Simulation summary

According to r2SCAN+U+rVV10, RbNpVBr6 (P-31c) has a unit cell volume of 653.0 Å³, a number of formula units Z of 2 and a volume per atom of 36.28 Å³.